When InTaO4 (space group C2) is calculated with WC (remark: doubtful: it includes the strain energy of another functional's geometry), the energy relative to the ordered P2/c structure is 39.02 meV per atom.